zinc-blende GaN (F-43m, cubic), temperature: 300 by Boltzmann equation in PBEsol → mean lattice thermal conductivity at 300 K by the Boltzmann equation in PBEsol 215.61 W/(m K), lattice thermal conductivity in its worst direction at 300 K by the Boltzmann equation in PBEsol 215.61 W/(m K), ratio of the best direction's lattice thermal conductivity to the worst's at 300 K by the Boltzmann equation in PBEsol 1.00, mean width of the phonons, as a share of their frequency, at 300 K by the Boltzmann equation in PBEsol 0.20 %, share of the lattice thermal conductivity that is tunnelling between modes at 300 K by the Boltzmann equation in PBEsol 1.00 % [experiment: GaN (P63mc): thermal conductivity 2 W/(cm K) (300 K)]